Calculated properties

We ran PBEsol+DMFT on SnTiSSe3 [Pm, No. 6] and found that its electronic heat capacity coefficient γ is 3.144 mJ/(mol K²). We ran PBEsol+DMFT on CrIr3 [Pm-3m, No. 221] and found that its electronic heat capacity coefficient γ is 17.720 mJ/(mol K²). When ordered MnP0.25As0.75 [Pm, No. 6] is calculated with PBEsol+DMFT, the electronic heat capacity coefficient γ is 21.28 mJ/(mol K²). When Ta2W9Mo [P-3m1] is calculated with PBEsol+DMFT, the electronic heat capacity coefficient γ is 9.12 mJ/(mol K²). When the (010) surface of NiPS [Pca21] (11.0 Å film) is calculated with PBEsol+DMFT, the electronic heat capacity coefficient γ is 3.924 mJ/(mol K²). We ran PBEsol+DMFT on BiVSe4 [C2/m, No. 12] (constrained to the BiTaSe4 lattice) and found that its electronic heat capacity coefficient γ is 8.046 mJ/(mol K²). We ran PBEsol+DMFT on Hf6RuRh [I4/mmm, No. 139] and found that its electronic heat capacity coefficient γ is 21.424 mJ/(mol K²). When Ti2VPtN [P4/mmm, No. 123] (-1.5% (110) biaxial strain) is calculated with PBEsol+DMFT, the electronic heat capacity coefficient γ is 10.770 mJ/(mol K²). We ran PBEsol+DMFT on Zr3IrRh2Zn3 [P-62m, No. 189] and found that its electronic heat capacity coefficient γ is 18.333 mJ/(mol K²). We ran PBEsol+DMFT on V6IrAu [Pm-3] and found that its electronic heat capacity coefficient γ is 27.448 mJ/(mol K²). We ran PBEsol+DMFT on VW3O8 [Pmmn] and found that its electronic heat capacity coefficient γ is 17.46 mJ/(mol K²). When Sc4PdPt2Ga [R-3m, No. 166] is calculated with PBEsol+DMFT, the electronic heat capacity coefficient γ is 11.656 mJ/(mol K²).